Calculated properties

Formula	Space group	Case	Method	Remark	Result
CuRh2Al4	No. 65	-	DFT-PBEsol	-	mean density of states in a window of roughly ±0.2 eV centred on EF 0.375 states/eV per atom; G_VRH 73.02 GPa; E_VRH 189.7 GPa; Poisson's ratio (Voigt–Reuss–Hill average) 0.299; longitudinal wave velocity of the polycrystalline aggregate 6.398 km s⁻¹; transverse sound velocity vt of the polycrystalline aggregate 3.427 km s⁻¹
Hf4Ru3Zn	P4/mmm	at 2 GPa	AM05	-	mean density of states in a window of roughly ±0.2 eV centred on EF 0.270 states/eV per atom
IrPb	No. 194	-	r²SCAN+rVV10	-	mean density of states in a window of roughly ±0.2 eV centred on EF 0.430 states/eV per atom; average electron speed at the Fermi level 6.933 10⁵ m/s
Mo2CuAl	No. 123	-	SOGGA11	-	mean density of states in a window of roughly ±0.2 eV centred on EF 0.499 states/eV per atom; average electron speed at the Fermi level 5.631 10⁵ m/s
Zr2TaSnSe8	Pm	sheet, 1 layer	rev-vdW-DF2	-	mean density of states in a window of roughly ±0.2 eV centred on EF 0.264 states/eV per atom
IrPd2Sn4	-	(10-11)-cut slab, about 11 Å thick (on the ordered crystal's own axes), with Ga for the outermost Sn	DFT-HSE06	-	mean density of states in a window of roughly ±0.2 eV centred on EF 0.291 states/eV per atom
SrAgPdSi2	No. 119	-	DFT-HSE06	-	mean density of states in a window of roughly ±0.2 eV centred on EF 0.326 states/eV per atom; G_VRH 44.76 GPa; E_VRH 115.2 GPa; elastic modulus C11 148.7 GPa; elastic modulus C12 37.12 GPa; elastic modulus C13 73.92 GPa
Rb2PdPtO4	No. 38	-	DFT-r2SCAN	-	mean density of states in a window of roughly ±0.2 eV centred on EF 0.729 states/eV per atom
PbSi4C4Sn	P3m1	-	DFT (LDA)	-	mean density of states in a window of roughly ±0.2 eV centred on EF 0.168 states/eV per atom
simple cubic barium bismuthate	-	at 6 GPa	WC	-	mean density of states in a window of roughly ±0.2 eV centred on EF 0.159 states/eV per atom
Ti2V2Si2C	Cm	at 9 GPa	DFT-PBEsol	-	mean density of states in a window of roughly ±0.2 eV centred on EF 0.640 states/eV per atom
TiAgAl6	No. 123	on the lattice of TiCuAl6	DFT-HSE06	-	mean density of states in a window of roughly ±0.2 eV centred on EF 0.463 states/eV per atom
Co2AlSi	No. 225	+0.8% biaxial strain in the (110) plane	TPSS	-	mean density of states in a window of roughly ±0.2 eV centred on EF 0.285 states/eV per atom; average electron speed at the Fermi level 6.226 10⁵ m/s; spin polarization near the Fermi level 62.39 %; largest atomic spin magnetic moment 0.629 Bohr magnetons
sodium ozonide (NaO3)	No. 4	at 5 GPa	DFT-PBEsol	doubtful: the cell's symmetry or starting geometry may have kept it from a lower structure	mean density of states in a window of roughly ±0.2 eV centred on EF 0.951 states/eV per atom
Co3Cu	No. 123	-	DFT-PBEsol	-	mean density of states in a window of roughly ±0.2 eV centred on EF 1.107 states/eV per atom; average electron speed at the Fermi level 2.806 10⁵ m/s; spin polarization near the Fermi level -72.03 %; largest atomic spin magnetic moment 1.601 Bohr magnetons
TaRu3	Pm-3m	-	WC	-	mean density of states in a window of roughly ±0.2 eV centred on EF 1.102 states/eV per atom; average electron speed at the Fermi level 4.884 10⁵ m/s
HgMn3STe3	No. 38	on the lattice of HgZn3STe3	DFT-PBEsol	-	mean density of states in a window of roughly ±0.2 eV centred on EF 0.607 states/eV per atom; spin polarization near the Fermi level -51.58 %; largest atomic spin magnetic moment 4.208 Bohr magnetons
Zr2RuGe2	No. 127	+1% uniaxial strain along [110], other dimensions held	DFT-HSE06	-	mean density of states in a window of roughly ±0.2 eV centred on EF 0.239 states/eV per atom; strain energy per atom 1.779 meV/atom; σ_uniaxial (tensile > 0) 3.255 GPa
MgRh4Al3	Cmmm	-	BLYP	-	mean density of states in a window of roughly ±0.2 eV centred on EF 0.176 states/eV per atom
Y2ScCu3	P4/mmm	(101) surface, 12.7 Å film	SOGGA	-	mean density of states in a window of roughly ±0.2 eV centred on EF 0.723 states/eV per atom
SnPb5Si2	No. 38	-	HISS	-	mean density of states in a window of roughly ±0.2 eV centred on EF 0.100 states/eV per atom
Ti2Pt3	No. 12	-	rev-vdW-DF2	-	mean density of states in a window of roughly ±0.2 eV centred on EF 0.862 states/eV per atom
Nb3Ru	Fm-3m	at 10 GPa	OFR2	-	mean density of states in a window of roughly ±0.2 eV centred on EF 0.532 states/eV per atom; average electron speed at the Fermi level 5.664 10⁵ m/s
Rb2Sc2Bi2S	I4/mmm	-	optB88-vdW	-	mean density of states in a window of roughly ±0.2 eV centred on EF 0.246 states/eV per atom